V$_2$Ir$_2$Pd [P4/mbm, #127]
functional: r2SCAN
mean Bader charge (V): 1.29 e
mean Bader charge (Ir): -1.16 e
mean Bader charge (Pd): -0.27 e

C$_7$H$_5$FO$_2$ (fluorobenzoic acid) [P2$_1$/c, #14]
functional: r2SCAN+rVV10
mean Bader charge (C): 0.31 e
mean Bader charge (H): 0.20 e
mean Bader charge (O): -1.24 e
mean Bader charge (F): -0.69 e

CaSbO$_2$Cl [Cmcm, #63]
functional: r2SCAN
mean Bader charge (Ca): 1.63 e
mean Bader charge (Sb): 1.90 e
mean Bader charge (O): -1.35 e
mean Bader charge (Cl): -0.83 e

Sr$_3$Al$_2$WO$_9$ [P-3m1, #164]
functional: r2SCAN
mean Bader charge (Sr): 1.62 e
mean Bader charge (Al): 2.60 e
mean Bader charge (W): 3.10 e
mean Bader charge (O): -1.46 e

RhGaGe$_2$ [Cmcm, #63]
functional: r2SCAN
mean Bader charge (Rh): -0.74 e
mean Bader charge (Ga): 0.52 e
mean Bader charge (Ge): 0.11 e

C$_6$H$_{14}$CuN$_2$O$_6$ [P2$_1$, #4]
functional: r2SCAN+rVV10
mean Bader charge (N): -1.23 e
mean Bader charge (H): 0.31 e
mean Bader charge (Cu): 1.15 e
mean Bader charge (C): 0.73 e
mean Bader charge (O): -1.24 e

Y$_6$AsSe$_5$ [C2/m, #12]
functional: r2SCAN
mean Bader charge (Y): 1.71 e
mean Bader charge (As): -2.15 e
mean Bader charge (Se): -1.62 e

CaYMgGa [F-43m, #216]
functional: r2SCAN
mean Bader charge (Ca): 1.25 e
mean Bader charge (Y): 1.21 e
mean Bader charge (Mg): -0.28 e
mean Bader charge (Ga): -2.18 e

MnRhPdPt [Pmmm, #47]
functional: r2SCAN
mean Bader charge (Mn): 1.02 e
mean Bader charge (Rh): -0.19 e
mean Bader charge (Pd): -0.21 e
mean Bader charge (Pt): -0.62 e

HfPt8Cu2 [C2/m]
functional: r2SCAN
mean Bader charge (Hf): 2.01 e
mean Bader charge (Pt): -0.36 e
mean Bader charge (Cu): 0.42 e

RbFeZrS$_3$ [Cmcm, #63]
functional: r2SCAN
mean Bader charge (Rb): 0.83 e
mean Bader charge (Fe): 0.80 e
mean Bader charge (Zr): 2.04 e
mean Bader charge (S): -1.22 e

La$_3$Mg$_2$Zn [Cmmm, #65]
functional: r2SCAN
mean Bader charge (La): 0.78 e
mean Bader charge (Mg): -0.49 e
mean Bader charge (Zn): -1.36 e

CaAu$_2$Sb [Pmmm, #47]
functional: r2SCAN
mean Bader charge (Ca): 1.44 e
mean Bader charge (Au): -0.64 e
mean Bader charge (Sb): -0.16 e

La3Cu9Ga2 [Immm]
functional: r2SCAN
mean Bader charge (La): 1.44 e
mean Bader charge (Cu): -0.46 e
mean Bader charge (Ga): -0.09 e

Cs4N2Br3 [C2/c]
functional: r2SCAN+rVV10
mean Bader charge (Cs): 0.83 e
mean Bader charge (N): -0.40 e
mean Bader charge (Br): -0.84 e

Y$_2$Ni$_3$Ga$_5$ [Ibam, #72]
functional: r2SCAN
mean Bader charge (Y): 1.69 e
mean Bader charge (Ni): -0.66 e
mean Bader charge (Ga): -0.28 e

La$_6$N$_5$ [C2/m, #12]
functional: r2SCAN
mean Bader charge (La): 1.56 e
mean Bader charge (N): -1.83 e

Sc$_2$FeAl$_3$ [P6$_3$/mmc, #194]
functional: r2SCAN
mean Bader charge (Sc): 1.42 e
mean Bader charge (Fe): -1.91 e
mean Bader charge (Al): -0.31 e

NiPSe [P2$_1$/c, #14]
functional: r2SCAN
mean Bader charge (Ni): 0.34 e
mean Bader charge (P): 0.00 e
mean Bader charge (Se): -0.34 e

Ca2Pd6Zn9 [P6/mmm]
functional: r2SCAN
mean Bader charge (Ca): 1.43 e
mean Bader charge (Pd): -0.71 e
mean Bader charge (Zn): 0.15 e

La$_2$PtCu [Pmc2$_1$, #26]
functional: r2SCAN
mean Bader charge (La): 1.33 e
mean Bader charge (Pt): -1.72 e
mean Bader charge (Cu): -0.93 e

Rb$_2$LiAsO$_4$ [Cmc2$_1$, #36]
functional: r2SCAN
mean Bader charge (Rb): 0.87 e
mean Bader charge (Li): 0.89 e
mean Bader charge (As): 2.75 e
mean Bader charge (O): -1.35 e

Sr$_4$Pt$_2$Cu [R-3m, #166]
functional: r2SCAN
mean Bader charge (Sr): 1.26 e
mean Bader charge (Pt): -2.08 e
mean Bader charge (Cu): -0.88 e

ZnAuTe$_2$ [I-42d, #122]
functional: r2SCAN+rVV10
mean Bader charge (Zn): 0.53 e
mean Bader charge (Au): -0.24 e
mean Bader charge (Te): -0.14 e

Hg$_3$O$_2$Cl$_2$ [P2$_1$/c, #14]
functional: r2SCAN
mean Bader charge (Hg): 1.02 e
mean Bader charge (O): -0.95 e
mean Bader charge (Cl): -0.58 e

ordered W$_{0.75}$Mo$_{0.25}$SeS [P3m1, #156]
functional: r2SCAN+rVV10
mean Bader charge (W): 1.26 e
mean Bader charge (Mo): 1.33 e
mean Bader charge (Se): -0.57 e
mean Bader charge (S): -0.71 e

Rh7Ga3 [C2/m]
functional: r2SCAN
mean Bader charge (Rh): -0.29 e
mean Bader charge (Ga): 0.67 e

ZnTeO4 [C2/c]
functional: r2SCAN
mean Bader charge (Zn): 1.41 e
mean Bader charge (Te): 3.40 e
mean Bader charge (O): -1.20 e

Sc$_2$Rh [Fd-3m, #227]
functional: r2SCAN
mean Bader charge (Sc): 1.29 e
mean Bader charge (Rh): -2.32 e

RhTi$_5$S$_{10}$ [P-1, #2]
functional: r2SCAN
mean Bader charge (Rh): 0.52 e
mean Bader charge (Ti): 1.79 e
mean Bader charge (S): -0.95 e

LiCeZnAs$_2$ [P3m1, #156]
functional: r2SCAN
mean Bader charge (Li): 0.86 e
mean Bader charge (Ce): 1.63 e
mean Bader charge (Zn): 0.49 e
mean Bader charge (As): -1.49 e

Mn$_2$Pd$_3$Pt [Cmmm, #65]
functional: r2SCAN
mean Bader charge (Mn): 0.91 e
mean Bader charge (Pd): -0.39 e
mean Bader charge (Pt): -0.64 e